| compound | space group | theory | unit-cell volume [Å³] | number of formula units Z | volume per atom [Å³] |
|---|---|---|---|---|---|
| Na18LiSr2Mg19RhBi19 | P1 | r2SCAN+rVV10 | 1697 | 1 | 28.28 |